Calculated properties

Ca3MgO4 (Pm-3m, #221) | DFT-PBE (remark: doubtful: the cell and its end members may not have kept one structure) | energy of mixing from CaO and MgO in the Fm-3m structure 101.4 meV/atom